scandium hafnium nitride (Sc4HfN5) (I4/m, tetragonal) | r2SCAN meta-GGA | conventional cell volume (Z = 2): 227.4 Å³
Cu2Al (Cmcm) | r2SCAN meta-GGA | conventional cell volume: 147.7 Å³ | number of atoms in the cell: 12
AlAu2BSe4 (I-4, tetragonal) | rVV10+U | conventional cell volume: 362.3 Å³ | number of atoms in the cell: 16
tantalum tungsten molybdenum arsenide (TaWMo2As4) (Pmm2, orthorhombic) | GGA-PBE | conventional cell volume: 133.8 Å³ | number of formula units Z: 1
Si4SSe7 (C2, monoclinic) | GGA-PBE | conventional cell volume: 646.9 Å³ | number of formula units Z: 2
Cd4AsSe2I (I-42m, tetragonal) | r2SCAN+rVV10 | conventional cell volume: 488.6 Å³ | number of atoms in the cell: 16
Ti6ZnAl intermetallic (Pm-3, cubic) | BEEF-vdW | conventional cell volume: 131.5 Å³ | number of atoms in the cell: 8
Ta2WMoO11 (R3m) | r2SCAN+rVV10 | conventional cell volume (hexagonal axes, Z = 3): 687.7 Å³
Mn3Co2Pt3Ni4 (P2/m) | PET-OMat-S (machine-learned potential) | conventional cell volume (12 atoms): 153.0 Å³
copper bismuth sulfide (CuBiS2) (P3m1, trigonal) | GGA-PBEsol | conventional cell volume (4 atoms): 90.05 Å³
Fe3Pt2Pd3 (P-4m2) | PET-OMat-S (machine-learned potential) | conventional cell volume: 114.8 Å³ | number of formula units Z: 1
niobium nickel silicide (Nb2NiSi2) (C2/m, monoclinic) | r2SCAN meta-GGA | conventional cell volume (20 atoms): 283.6 Å³ | volume per atom: 14.18 Å³
cesium lead iodide (CsPbI3) (Cmcm, orthorhombic) | r2SCAN+rVV10 | conventional cell volume (20 atoms): 898.6 Å³ | volume per atom: 44.93 Å³
tin carbide (Sn7C) (P-43m, cubic) | GGA-PBEsol | conventional cell volume: 234.5 Å³ | number of atoms in the cell: 8
ordered Sc0.6Al0.4N (I4/mmm, tetragonal) | r2SCAN meta-GGA | conventional cell volume: 206.0 Å³ | number of atoms in the cell: 20 | volume per atom: 10.30 Å³
CsGeBr3 (Amm2, orthorhombic) | r2SCAN+rVV10 | conventional cell volume: 346.0 Å³ | number of formula units Z: 2
Sr2ZrO2S2 (I4/mmm) | HSE06 hybrid DFT | conventional cell volume: 270.2 Å³ | number of formula units Z: 2
Pr2GeO4(CN2) (P-1) | r2SCAN meta-GGA | conventional cell volume (Z = 2): 282.8 Å³
Ta2CoMo6 (C2/m) | GGA-PBEsol | conventional cell volume (Z = 2): 276.1 Å³
Nb2TaTi3GeSi2 (Imm2, orthorhombic) | r2SCAN meta-GGA | conventional cell volume: 575.7 Å³ | number of atoms in the cell: 36 | volume per atom: 15.99 Å³
platinum palladium telluride (PtPdTe4) (C2/m, monoclinic) | r2SCAN meta-GGA | conventional cell volume: 611.7 Å³ | number of formula units Z: 4 | volume per atom: 25.49 Å³
LiCoCrO4 (P4122) | r2SCAN meta-GGA | conventional cell volume: 260.1 Å³ | number of atoms in the cell: 28
Ti15Sr16PoO48 (P-1, triclinic) | HSE06 hybrid DFT | conventional cell volume: 964.8 Å³ | number of atoms in the cell: 80
ScGaAl2N4 (P4mm) | GGA-PBEsol | conventional cell volume: 75.11 Å³ | number of formula units Z: 1
RuZrPbSrO6 (Pmmm, orthorhombic) | SevenNet-0 (machine-learned potential) | conventional cell volume: 137.7 Å³ | number of atoms in the cell: 10 | volume per atom: 13.77 Å³
ZrNiSi (P-62m) | optB86b-vdW | conventional cell volume: 134.2 Å³ | number of formula units Z: 3
Zr3HfCN3 (P4/mmm) | HSE06 hybrid DFT | conventional cell volume (Z = 1): 96.24 Å³
SnCs2Cl4Br2 (C2/m, monoclinic) | PET-OMAD-S (machine-learned potential) | conventional cell volume: 590.5 Å³ | number of atoms in the cell: 18 | volume per atom: 32.80 Å³
Sc4AsSe3 (I4/mmm, tetragonal) | HSE06 hybrid DFT | conventional cell volume (16 atoms): 323.3 Å³
BaAg2SiS3Se (Cmm2) | WC | conventional cell volume: 733.0 Å³ | number of atoms in the cell: 32
LuMg5Pd3Zn3 intermetallic (Imm2, orthorhombic) | GGA-PBEsol | conventional cell volume: 406.3 Å³ | number of formula units Z: 2 | volume per atom: 16.93 Å³
zirconium chromium boride (ZrCr3B2) (P6/mmm, hexagonal) | PET-OMat-S (machine-learned potential) | conventional cell volume (Z = 1): 68.47 Å³